According to HSE06, AgIrO6Sr2 (space group P-1) has an ε_∞ of 7.93, an optical refractive index of 2.82, an optical anisotropy Δn of 0.730, a below-bandgap Fresnel reflectance of 0.226 and an electronic polarizability of 22.9 Å³ per formula unit.
At the r2SCAN level, BiMg2ScO6 (space group R3) shows an ε_∞ of 4.37, an ionic permittivity of 9.21, an optical refractive index of 2.09, an optical anisotropy Δn of 0.023, a below-bandgap Fresnel reflectance of 0.125 and an electronic polarizability of 14.6 Å³ per formula unit.
According to HSE06, SSe (space group C2) has an ε_∞ of 5.77, an optical refractive index of 2.40, an optical anisotropy Δn of 0.640, a below-bandgap Fresnel reflectance of 0.170 and an electronic polarizability of 7.96 Å³ per formula unit.
At the HSE06 level, KH4C2PO6 (space group P2_1) shows an ε_∞ of 2.26, an optical refractive index of 1.50, an optical anisotropy Δn of 0.057, a below-bandgap Fresnel reflectance of 0.040 and an electronic polarizability of 10.8 Å³ per formula unit.
At the HSE06 level, AgAuBaF6 (space group C2) shows an ε_∞ of 2.93, an optical refractive index of 1.71, an optical anisotropy Δn of 0.217, a below-bandgap Fresnel reflectance of 0.069 and an electronic polarizability of 14.5 Å³ per formula unit.
At the HSE06 level, BaCo2O8P2 (space group R-3) shows an ε_∞ of 3.07, an optical refractive index of 1.75, an optical anisotropy Δn of 0.038, a below-bandgap Fresnel reflectance of 0.075 and an electronic polarizability of 15.5 Å³ per formula unit.
In the lab, MgAlBO4 (Pnma) shows a refractive index of 1.685 (sinhalite, single crystal, at 589 nm, mean over directions) and a size of the birefringence of 0.038 (sinhalite, single crystal, at 589 nm, natural crystal containing some iron). According to r2SCAN, MgAlBO4 (space group Pnma) has an ε_∞ of 2.82, an ionic permittivity of 5.08, an optical refractive index of 1.68, an optical anisotropy Δn of 0.034, a below-bandgap Fresnel reflectance of 0.064 and an electronic polarizability of 5.46 Å³ per formula unit.
At the r2SCAN level, Ca4O5Sr (space group C2/m) shows an ε_∞ of 3.53, an ionic permittivity of 11.9, an optical refractive index of 1.88, an optical anisotropy Δn of 0.000, a below-bandgap Fresnel reflectance of 0.093 and an electronic polarizability of 15.8 Å³ per formula unit.